[DFT-PBEsol] Nb3WO8 in Cmmm: unit cell volume = 275.4 Å³, number of atoms in the cell = 24, volume per atom = 11.48 Å³
[DFT (LDA)] Ge2Pb5C in Pmm2: unit cell volume = 200.5 Å³, number of formula units Z = 1, volume per atom = 25.07 Å³
[DFT (LDA)] CuMgPtSb in F-43m: unit cell volume (16 atoms) = 260.5 Å³
[r²SCAN+U] Sr2FeCrO6 in P1: unit cell volume (10 atoms) = 115.5 Å³
[DFT-PBE] Zn3SSeTe in P3m1: unit cell volume = 290.6 Å³, number of formula units Z = 2
[DFT-PBEsol] ordered Sr0.5Ca0.5InAlSe4 in P422: unit cell volume (14 atoms) = 376.9 Å³, volume per atom = 26.92 Å³
[DFT-r2SCAN] Ca5InGe2 in I4/mcm: unit cell volume (32 atoms) = 937.3 Å³
[DFT-r2SCAN] ScTiSiP in Pmmn: unit cell volume = 269.1 Å³, number of atoms in the cell = 16
[PET-OMat-S (machine-learned potential)] Fe3AlSi in Pm-3m: unit cell volume (5 atoms) = 71.75 Å³
[DFT-PBEsol] PTaC2 in R3m: unit cell volume (hexagonal axes) = 138.3 Å³, number of formula units Z = 3, volume per atom = 11.53 Å³
[DFT-r2SCAN] SrNiPd4Zn4 in P4/m: unit cell volume = 155.3 Å³, number of formula units Z = 1
[r²SCAN+D3(BJ)] S in P21/c: unit cell volume (36 atoms) = 906.4 Å³, volume per atom = 25.18 Å³
[MACE-MPA-0 (machine-learned potential)] PtCo3Si4 in Amm2: unit cell volume (Z = 2) = 191.9 Å³
[MS-PBEl] ZnSnAs2 in R3m: unit cell volume (hexagonal axes) = 308.3 Å³, number of atoms in the cell = 12
[DFT-r2SCAN] AgZn2AlTe4 in I-4: unit cell volume = 473.8 Å³, number of atoms in the cell = 16, volume per atom = 29.61 Å³
[DFT-PBEsol] Ba2TiSnS6 in Fm-3m: unit cell volume (Z = 4) = 929.0 Å³, volume per atom = 23.23 Å³
[r²SCAN+D3(BJ)-ATM] Sr3YZn4 in P4/mmm: unit cell volume (8 atoms) = 214.6 Å³, volume per atom = 26.83 Å³
[DFT-r2SCAN] Fe3Rh5Si2 in R-3m: unit cell volume (hexagonal axes, 30 atoms) = 388.8 Å³
[DFT-PBEsol] Rh7Ni in Immm: unit cell volume (16 atoms) = 211.5 Å³
[MACE-MPA-0+D3(BJ) (machine-learned potential)] In2Al5P3As4 in R3m: unit cell volume (hexagonal axes) = 972.8 Å³, number of atoms in the cell = 42
[SevenNet-l3i5+D3(BJ) (machine-learned potential)] γ-Si3N4 in Fd-3m: unit cell volume = 464.3 Å³, number of formula units Z = 8
[DFT (LDA)] indium monobismuthide (InBi) in P6_3/mmc: unit cell volume = 118.3 Å³, number of atoms in the cell = 4
[r²SCAN+U] TiV2O4 in C2/m: unit cell volume (Z = 2) = 148.4 Å³
[DFT-r2SCAN] Zr2TaC3 in C2/m: unit cell volume = 295.7 Å³, number of formula units Z = 4